Computed values

Within r2SCAN+SOC, CB electrons in MgZn<sub>2</sub>Se<sub>3</sub> (space group Cc, no. 9) is found to have a maximum PF/τ at 300 K of 1.6 ×10¹⁰ W/(m K² s), a maximum PF/τ at 600 K of 4.4 ×10¹⁰ W/(m K² s) and a maximum PF/τ at 900 K of 7.9 ×10¹⁰ W/(m K² s).
CB electrons in Cu<sub>2</sub>Ga<sub>2</sub>TeSe<sub>3</sub> (space group C2, no. 5) was studied in r2SCAN+SOC (remark: The undoped crystal's own electrons and holes change the coefficient by 10 μV/K or more up to 10¹⁸ per cm³ at 900 K, and the second set's often at heavier doping and lower temperature too. Those values hang on the gap, and on giving electrons and holes the same relaxation time. r2SCAN usually makes a gap too narrow. HSE06 gives these bands a gap of 1.22 eV), where its maximum PF/τ at 300 K equals 1.0 ×10¹⁰ W/(m K² s), its maximum PF/τ at 600 K equals 3.5 ×10¹⁰ W/(m K² s) and its maximum PF/τ at 900 K equals 11 ×10¹⁰ W/(m K² s).
CB electrons in Ba<sub>2</sub>TaN<sub>3</sub> (space group C2/c, no. 15) was studied in r2SCAN+SOC, where its maximum PF/τ at 300 K equals 5.6 ×10¹⁰ W/(m K² s), its maximum PF/τ at 600 K equals 12 ×10¹⁰ W/(m K² s) and its maximum PF/τ at 900 K equals 23 ×10¹⁰ W/(m K² s).
Within HSE06+SOC, holes in Na3Ca2TaO6 (space group Fddd) is found to have a maximum PF/τ at 300 K of 15 ×10¹⁰ W/(m K² s) and a maximum PF/τ at 600 K of 18 ×10¹⁰ W/(m K² s).
Within r2SCAN+SOC, CB electrons in CaGaO(BO<sub>3</sub>) (space group Ccc2, no. 37) is found to have a maximum PF/τ at 300 K of 3.0 ×10¹⁰ W/(m K² s), a maximum PF/τ at 600 K of 8.3 ×10¹⁰ W/(m K² s) and a maximum PF/τ at 900 K of 15 ×10¹⁰ W/(m K² s).
Within r2SCAN+SOC, electrons in GaAlAsP (space group R3m) is found to have a maximum PF/τ at 300 K of 14 ×10¹⁰ W/(m K² s), a maximum PF/τ at 600 K of 52 ×10¹⁰ W/(m K² s) and a maximum PF/τ at 900 K of 100 ×10¹⁰ W/(m K² s).
CB electrons in clinopyroxene CaMgSi<sub>2</sub>O<sub>6</sub> was studied in HSE06+SOC, where its maximum PF/τ at 300 K equals 2.8 ×10¹⁰ W/(m K² s), its maximum PF/τ at 600 K equals 7.7 ×10¹⁰ W/(m K² s) and its maximum PF/τ at 900 K equals 14 ×10¹⁰ W/(m K² s).
CB electrons in SrZr(PO<sub>4</sub>)<sub>2</sub> (space group P-1, no. 2) was studied in HSE06+SOC (remark: The electrons are so heavy that they may hop rather than move in bands, which the calculation assumes), where its maximum PF/τ at 300 K equals 7.0 ×10¹⁰ W/(m K² s), its maximum PF/τ at 600 K equals 10 ×10¹⁰ W/(m K² s) and its maximum PF/τ at 900 K equals 9.8 ×10¹⁰ W/(m K² s).
Holes in CeHf<sub>7</sub>O<sub>16</sub> (space group P-1, no. 2) was studied in r2SCAN+SOC, where its maximum PF/τ at 300 K equals 10 ×10¹⁰ W/(m K² s), its maximum PF/τ at 600 K equals 11 ×10¹⁰ W/(m K² s) and its maximum PF/τ at 900 K equals 10 ×10¹⁰ W/(m K² s).
CB electrons in Cd<sub>2</sub>GeSiP<sub>4</sub> (space group I-4, no. 82) was studied in r2SCAN+SOC, where its maximum PF/τ at 300 K equals 14 ×10¹⁰ W/(m K² s), its maximum PF/τ at 600 K equals 38 ×10¹⁰ W/(m K² s) and its maximum PF/τ at 900 K equals 60 ×10¹⁰ W/(m K² s).
Within HSE06+SOC, CB electrons in Sr<sub>5</sub>Si<sub>2</sub>N<sub>6</sub> (space group C2/c, no. 15) is found to have a maximum PF/τ at 300 K of 2.6 ×10¹⁰ W/(m K² s) and a maximum PF/τ at 600 K of 6.6 ×10¹⁰ W/(m K² s).
Within r2SCAN+SOC, holes in CaAl<sub>2</sub>O<sub>4</sub>-II (remark: The holes are so heavy that they may hop rather than move in bands, which the calculation assumes) is found to have a maximum PF/τ at 300 K of 1.7 ×10¹⁰ W/(m K² s), a maximum PF/τ at 600 K of 2.6 ×10¹⁰ W/(m K² s) and a maximum PF/τ at 900 K of 3.2 ×10¹⁰ W/(m K² s).
CB electrons in CaAl<sub>2</sub>C<sub>2</sub> (space group P-3m1, no. 164) was studied in HSE06+SOC, where its maximum PF/τ at 300 K equals 15 ×10¹⁰ W/(m K² s), its maximum PF/τ at 600 K equals 39 ×10¹⁰ W/(m K² s) and its maximum PF/τ at 900 K equals 67 ×10¹⁰ W/(m K² s).
Within HSE06+SOC, holes in La2AuAs2O (space group C2/m) is found to have a maximum PF/τ at 300 K of 4.9 ×10¹⁰ W/(m K² s), a maximum PF/τ at 600 K of 13 ×10¹⁰ W/(m K² s) and a maximum PF/τ at 900 K of 19 ×10¹⁰ W/(m K² s).
Within r2SCAN+SOC, holes in Ca2Mg2As2O (space group I4/mmm) is found to have a peak τ-scaled power factor σS²/τ at 300 K under the constraint abs(S) ≥ 100 μV K⁻¹ of 11 ×10¹⁰ W/(m K² s).
CB electrons in ScSeS (space group P-1, no. 2) was studied in HSE06+SOC, where its maximum PF/τ at 300 K equals 44 ×10¹⁰ W/(m K² s), its maximum PF/τ at 600 K equals 68 ×10¹⁰ W/(m K² s) and its maximum PF/τ at 900 K equals 77 ×10¹⁰ W/(m K² s).